DFT results

Bi3ScS6 (space group R-3) by r²SCAN+rVV10 => vertical energy gap from the conduction band edge to the next band up 0.52 eV, minimum splitting between the top two valence bands near the VBM 0.00 eV, lowest hole effective mass in any crystal direction 1.30 m_0, hole effective mass in the heaviest direction 1.41 m_0, absolute VBM offset between spin channels 0.00 eV, splitting between the top two valence bands at the VBM 0.15 eV
La-Cu-Al compound LaCu$_{4}$Al$_{6}$ (space group P-6m2) by DFT-r2SCAN => density of states at the Fermi level 0.25 per eV per atom
Hf2PtAu (space group P21/m) by BEEF-vdW (remark: doubtful: it includes the strain energy of another functional's geometry) => enthalpy of formation -0.7 eV/atom
C$_{6}$H$_{6}$IN (space group P2$_{1}$/m) by PET-MAD-S 1.6+D3(BJ) (machine-learned potential) => mean atomic volume 12 Å³ per atom
calcium yttrium silver sulfide (CaYAgS$_{3}$) (space group Cmcm) by DFT-r2SCAN => calculated VBM–CBM gap 2.0 eV
GeSb$_{2}$SeTe$_{3}$ (space group R3m) by r²SCAN+rVV10 (remark: without LO-TO splitting) => highest Γ-point phonon frequency 191 cm^-1
Sr2ZnGeSi2 (space group No. 194) by DFT-r2SCAN => Zn–Ge nearest-neighbor distance 2.41 Å, distance between nearest silicon atoms 2.49 Å, Sr–Si nearest-neighbor distance 3.20 Å
Zr-Ni-Rh compound Zr$_{2}$Ni$_{2}$Rh (space group P4/mbm) by DFT-r2SCAN => ρλ product along the least favorable axis 13.1 ×10⁻¹⁶ Ω m²
monoclinic NaNiO$_{2}$ by HSE06+D3 (remark: in its own antiferromagnetic order) => magnetization M 0.0 μB per atom
SnB$_{2}$O$_{3}$F$_{2}$ (space group P31m), Sb substitutional on Sn by DFT-HSE06 (remark: further charges may be stable) => (+/0) level relative to the valence band maximum 3.53 eV, (+/0) level's depth below the conduction band minimum 2.28 eV, (0/3-) level relative to the valence band maximum 4.31 eV, (0/3-) level's depth below the conduction band minimum 1.49 eV
Y6Ge3TeS2 (space group C2/m) by r²SCAN+rVV10 => average imaginary part of the interband relative permittivity (800–2500 nm) 14
scandium rhodium silicide (Sc$_{2}$RhSi$_{3}$) (space group Cm) by DFT-r2SCAN (remark: metallic, and in good metals electrons carry most of the heat) => Pugh's ratio B/G 2.30, longitudinal sound velocity v$_{L}$ 6.47 km s⁻¹, sound velocity v$_{T}$ (shear mode) 3.39 km s⁻¹, average speed of sound 3.80 km s⁻¹, Debye temperature 448 K, κ$_{ph}$,min 1.2 W m-1 K-1
tetragonal Sr$_{2}$ZnN$_{2}$(001) grown on monoclinic PbTi$_{3}$O$_{7}$(001) by r²SCAN+rVV10 => work of separation 2.27 J/m2, d$_{min}$ (film–substrate) 1.79 Å, interface dipole (ID) -3.21 eV
Mg7Ni2In2 (space group Immm) by DFT-r2SCAN => optical reflectivity R at 450 nm 72 %, optical reflectivity R at 550 nm 67 %, optical reflectivity R at 633 nm 65 %, optical reflectivity R at 650 nm 63 %
La3Y2TaN6 (space group C2/m) by DFT-r2SCAN (remark: metallic, and in good metals electrons carry most of the heat) => Pugh's ratio B/G 1.63, longitudinal sound velocity v$_{L}$ 6.27 km s⁻¹, sound velocity v$_{T}$ (shear mode) 3.64 km s⁻¹, average speed of sound 4.04 km s⁻¹, Debye temperature 485 K, κ$_{ph}$,min 1.2 W m-1 K-1
La-Au-Zn compound La$_{3}$AuZn$_{2}$ (space group P4/mmm) by DFT-r2SCAN => ε$_{1}$ at 633 nm -6.4, imaginary part of the dielectric constant at a wavelength of 633 nm 20